Calculated properties

At the r²SCAN level, CsCd4Bi3 [P4/mmm] shows a volume of the unit cell (8 atoms) of 274.9 Å³.

According to r²SCAN, RbLiAg$_{2}$Te$_{2}$ [P-3m1, no. 164] has a unit cell volume of 168.5 Å³, a number of formula units Z of 1 and a volume per atom of 28.08 Å³.